Computed values

| Formula | Symmetry | Case | Method | Remark | Result |
|---|---|---|---|---|---|
| 2H-MoS2 | - | oxygen–phosphorus complex (O_S–P_S) | HSE06 hybrid DFT | - | pairing energy (O_S^{×} + P_S′ + h⁺ → (O_S-P_S)^{×}, energy cost of separating the pair) 0.11 eV; pairing energy (O_S^{×} + P_S′ → (O_S-P_S)′, energy cost of separating the pair) -0.02 eV |
| SrCuN | Pnma | - | HSE06 hybrid DFT | - | theoretical band gap 1.14 eV |
| NbCu2 | Fd-3m | - | TM | doubtful: it includes the strain energy of another functional's geometry | formation energy per atom 0.10 eV per atom |
| Cd5OS4 | I-4m2 | substitutional nitrogen impurity at the oxygen site, in the growth limit that most favours this defect | r2SCAN with HSE06 band edges | - | formation energy (EF = Eg/2) 2.69 eV |
| ZrAu6Al | P4/mmm | - | MACE-MPA-0 (machine-learned potential) | - | V/N 18.1 Å³ per atom |
| YAlO3 perovskite | - | - | r2SCAN+D3 | - | elastic stiffness constant C33 396 GPa; elastic stiffness constant C44 150 GPa; elastic stiffness constant C66 173 GPa |
| SrGd2O4(001) (Pnma)/InSe(0001) (P-6m2) stack | - | - | r2SCAN+rVV10 with HSE06 band edges | 4f levels left out | valence band discontinuity ΔEv (positive if higher in the film) -0.709 eV; conduction band discontinuity ΔEc (positive if higher in the film) 3.28 eV |
| Sn4Se3Te | - | nanosheet, biaxially strained in plane by +2.25% | SCAN+rVV10 | - | me* 0.19 m₀ |